Calculated properties

r2SCAN run on LiB6 (Pm-3m) finished: contrast of the reflectance between polarisations at 800 nm = 0 points